DFT results

MnCe₂RaS₅ (I4/mcm, tetragonal)
functional: r2SCAN meta-GGA
electrons per atom (filled shells, Ce 5d): 1.8
electrons per atom (filled shells, Ce 4f): 1.2
band centre from the valence band top (filled shells, Ce 4f): -0.33 eV
electrons per atom (filled shells, Mn 3d): 5.3
band centre from the valence band top (filled shells, Mn 3d): -3.40 eV
electrons per atom (filled shells, S 3p): 4.9

MgAg4Au5 (P4/mmm)
functional: r2SCAN meta-GGA
electrons per atom (filled shells, Ag 4d): 9.9
band centre from the Fermi level (filled shells, Ag 4d): -4.66 eV
electrons per atom (filled shells, Au 5d): 9.8
band centre from the Fermi level (filled shells, Au 5d): -4.45 eV

MoV₆Ge (Cmmm, orthorhombic)
functional: r2SCAN meta-GGA
electrons per atom (filled shells, V 3d): 4.0
band centre from the Fermi level (filled shells, V 3d): -1.51 eV
electrons per atom (filled shells, Mo 4d): 5.5
band centre from the Fermi level (filled shells, Mo 4d): -2.40 eV
electrons per atom (filled shells, Ge 4s): 1.3
band centre from the Fermi level (filled shells, Ge 4s): -9.82 eV

InCoSc₂C (P4/mmm, tetragonal)
functional: r2SCAN meta-GGA
electrons per atom (filled shells, Sc 3d): 1.9
band centre from the Fermi level (filled shells, Sc 3d): -2.34 eV
electrons per atom (filled shells, Co 3d): 7.6
band centre from the Fermi level (filled shells, Co 3d): -2.70 eV
electrons per atom (filled shells, In 5s): 1.3
band centre from the Fermi level (filled shells, In 5s): -6.25 eV

SnIrMg (P4/nmm, tetragonal)
functional: r2SCAN meta-GGA
electrons per atom (filled shells, Ir 5d): 8.3
band centre from the Fermi level (filled shells, Ir 5d): -3.00 eV
electrons per atom (filled shells, Sn 5s): 1.6
band centre from the Fermi level (filled shells, Sn 5s): -7.82 eV
electrons per atom (filled shells, Sn 5p): 3.2
band centre from the Fermi level (filled shells, Sn 5p): -3.42 eV

C₁₂H₂₄Br₈Fe₃N₂₄ (P3̄, trigonal)
functional: r2SCAN+rVV10
electrons per atom (filled shells, H 1s): 0.6
band centre from the valence band top (filled shells, H 1s): -6.78 eV
electrons per atom (filled shells, Br 4p): 5.5
band centre from the valence band top (filled shells, Br 4p): -2.55 eV

BiPtBa (P6̄m2, hexagonal)
functional: r2SCAN+rVV10
electrons per atom (filled shells, Bi 6p): 4.0
band centre from the Fermi level (filled shells, Bi 6p): -2.41 eV

NpInI₄ (C2/c, monoclinic)
functional: r2SCAN+rVV10
electrons per atom (filled shells, In 5s): 2.0
band centre from the valence band top (filled shells, In 5s): -3.00 eV
electrons per atom (filled shells, In 5p): 1.0
electrons per atom (filled shells, Np 6d): 1.9
electrons per atom (filled shells, Np 5f): 4.2
band centre from the valence band top (filled shells, Np 5f): -0.71 eV

V₄Mn₂Ba₃O₁₄F₂ (C2/m, monoclinic)
functional: r2SCAN+U
electrons per atom (filled shells, O 2p): 4.9
band centre from the valence band top (filled shells, O 2p): -2.80 eV
electrons per atom (filled shells, F 2p): 5.8
band centre from the valence band top (filled shells, F 2p): -3.75 eV

Bi₂PdBa₇O₂ (I4/mmm, tetragonal)
functional: r2SCAN+rVV10
electrons per atom (filled shells, Bi 6p): 4.8
band centre from the Fermi level (filled shells, Bi 6p): -2.02 eV
electrons per atom (filled shells, O 2p): 5.3
band centre from the Fermi level (filled shells, O 2p): -4.10 eV

Rh₆ZrMg₅ (Cmmm, orthorhombic)
functional: r2SCAN meta-GGA
electrons per atom (filled shells, Zr 4d): 3.0
band centre from the Fermi level (filled shells, Zr 4d): -2.87 eV
electrons per atom (filled shells, Rh 4d): 8.7
band centre from the Fermi level (filled shells, Rh 4d): -2.06 eV

ZrGeTeSe3 (Cmc21)
functional: r2SCAN+rVV10
electrons per atom (filled shells, Te 5p): 4.0
band centre from the valence band top (filled shells, Te 5p): -3.18 eV
electrons per atom (filled shells, Se 4p): 4.4
band centre from the valence band top (filled shells, Se 4p): -3.11 eV